DFT-r2SCAN run on orthorhombic intermetallic Sc2MgPd2 (space group Immm) finished: interband ε_2 at 3 eV = 9.5, interband ε_2 at 5 eV = 8.7
DFT-r2SCAN run on MnAu5 (space group P4/mmm) finished: interband ε_2 at 3 eV = 8.8, interband ε_2 at 5 eV = 5.2
DFT-r2SCAN run on NiAs-type chromium(II) selenide finished: interband ε_2 at 0.5 eV = 57, interband ε_2 at 0.75 eV = 25, interband ε_2 at 1 eV = 13, interband ε_2 at 1.25 eV = 9.5, interband ε_2 at 1.5 eV = 4.9, interband ε_2 at 2 eV = 3.7
DFT-r2SCAN run on monoclinic intermetallic Ba2Ag3Zn2 (space group C2/m) finished: interband ε_2 at 3 eV = 6.0, interband ε_2 at 5 eV = 3.6
DFT-r2SCAN run on orthorhombic intermetallic SrIrSn2 (space group Cmcm) finished: interband ε_2 at 0.5 eV = 36, interband ε_2 at 0.75 eV = 20, interband ε_2 at 1 eV = 24, interband ε_2 at 1.25 eV = 20, interband ε_2 at 1.5 eV = 14, interband ε_2 at 2 eV = 13
DFT-r2SCAN run on tetragonal Ba2NiPtN (barium nickel platinum nitride) (space group P4/mmm) finished: interband ε_2 at 3 eV = 12, interband ε_2 at 5 eV = 4.6
DFT-r2SCAN run on orthorhombic intermetallic ScNbNi6 (space group Pmm2) finished: interband ε_2 at 0.5 eV = 64, interband ε_2 at 0.75 eV = 56, interband ε_2 at 1 eV = 44, interband ε_2 at 1.25 eV = 37, interband ε_2 at 1.5 eV = 32, interband ε_2 at 2 eV = 30
DFT-r2SCAN run on orthorhombic Sr2PtSi3 (strontium platinum silicide) (space group Fmmm) finished: interband ε_2 at 3 eV = 12, interband ε_2 at 5 eV = 5.7